Simulation summary

formula; space group; system; method; remark; result
Na2PtH6; Fm-3m; Nd at the Na position (Nd(Na)); r2SCAN with HSE06 band edges; -; "unpaired electrons outside 4f shells (charge +2) 0.00; unpaired electrons outside 4f shells (charge +1) 1"
ErBi2O4Cl; P4/mmm; Er vacancy defect (v(Er)); r2SCAN with HSE06 band edges; further charges may be stable; "unpaired electrons outside 4f shells (charge +3) 0.00; unpaired electrons outside 4f shells (charge +1) 2; unpaired electrons outside 4f shells (charge -2) 1; unpaired electrons outside 4f shells (charge -3) 0.00"